Simulation summary

r2SCAN meta-GGA predicts that tetragonal Sn6Rh4Sc (No. 121) has a worst-axis resistivity scaling figure of merit ρ_0 × λ of 24.2 ×10⁻¹⁶ Ω m².
r2SCAN meta-GGA predicts that BaCoSi2 (R-3m) has a worst-axis resistivity scaling figure of merit ρ_0 × λ of 49.8 ×10⁻¹⁶ Ω m².
r2SCAN meta-GGA gives trigonal Zn2V4CN (No. 164) a worst-axis resistivity scaling figure of merit ρ_0 × λ of 63.5 ×10⁻¹⁶ Ω m².
r2SCAN meta-GGA gives Nb2Ni3Pt3 (R32) a worst-axis resistivity scaling figure of merit ρ_0 × λ of 18.9 ×10⁻¹⁶ Ω m².
r2SCAN meta-GGA gives monoclinic Ga4Ru2Y3 (No. 12) a worst-axis resistivity scaling figure of merit ρ_0 × λ of 36.2 ×10⁻¹⁶ Ω m².
r2SCAN meta-GGA gives monoclinic Ta2CuTe4 (No. 6) a worst-axis resistivity scaling figure of merit ρ_0 × λ of 67.1 ×10⁻¹⁶ Ω m².
r2SCAN meta-GGA gives tetragonal Cu2GeSe4 (No. 121) a worst-axis resistivity scaling figure of merit ρ_0 × λ of 17.5 ×10⁻¹⁶ Ω m².
r2SCAN meta-GGA gives tetragonal Pd2YP2 (No. 129) a worst-axis resistivity scaling figure of merit ρ_0 × λ of 48.3 ×10⁻¹⁶ Ω m².
r2SCAN meta-GGA gives Ho2NiSn6 (Cmmm) a worst-axis resistivity scaling figure of merit ρ_0 × λ of 52.2 ×10⁻¹⁶ Ω m².
r2SCAN meta-GGA predicts that orthorhombic Ga2CoSr (No. 63) has a worst-axis resistivity scaling figure of merit ρ_0 × λ of 41.0 ×10⁻¹⁶ Ω m².
r2SCAN meta-GGA gives tetragonal Sn3InIr4Ca2 (No. 115) a worst-axis resistivity scaling figure of merit ρ_0 × λ of 33.0 ×10⁻¹⁶ Ω m².
r2SCAN meta-GGA predicts that Y3Sc2Zn3 (Immm) has a worst-axis resistivity scaling figure of merit ρ_0 × λ of 21.2 ×10⁻¹⁶ Ω m².
r2SCAN+rVV10 predicts that orthorhombic Bi4HfSc3 (No. 65) has a worst-axis resistivity scaling figure of merit ρ_0 × λ of 25.4 ×10⁻¹⁶ Ω m².
r2SCAN meta-GGA predicts that orthorhombic Ga5Zn3La2 (No. 72) has a worst-axis resistivity scaling figure of merit ρ_0 × λ of 29.3 ×10⁻¹⁶ Ω m².
r2SCAN meta-GGA gives tetragonal Pd4IrSc5 (No. 123) a worst-axis resistivity scaling figure of merit ρ_0 × λ of 14.0 ×10⁻¹⁶ Ω m².
r2SCAN meta-GGA predicts that orthorhombic Al5PtPdBa (No. 44) has a worst-axis resistivity scaling figure of merit ρ_0 × λ of 24.9 ×10⁻¹⁶ Ω m².